diboron trioxide-I | GGA-PBEsol | calculated lowest direct bandgap: 6.588 eV
ZrSn2S3Se3 in P3m1, +1.5% uniaxial strain along [11-20], other dimensions held | sX-LDA | calculated lowest direct bandgap: 1.685 eV | E_strained − E_unstrained: 2.105 meV per atom | σ_uniaxial (tensile > 0): 1.899 GPa
Bi₂Sb₂Te₃S₃ in Pm | HSE06+D3 | calculated lowest direct bandgap: 0.569 eV
Cd₃CaO₄ in Cmmm, constrained to the Sr₃CaO₄ lattice | PBE0 | calculated lowest direct bandgap: 1.531 eV